{"compound": "GeO4Te", "space_group": "#11", "method": "r²SCAN+D4", "exfoliation energy [meV/Å²]": 30.3, "exfoliation energy without the dispersion term [meV/Å²]": 17.2}
{"compound": "GeSe3Ti", "space_group": "#2", "method": "r²SCAN+rVV10", "exfoliation energy [meV/Å²]": 19.7, "exfoliation energy [meV/atom]": 70, "layer ionisation energy [eV]": 5.17, "layer electron affinity [eV]": 4.80}
{"compound": "vanadium(IV) telluride (VTe2)", "space_group": "#160", "method": "r²SCAN+rVV10", "exfoliation energy [meV/Å²]": 21.7, "exfoliation energy [meV/atom]": 82, "layer ionisation energy [eV]": 5.32}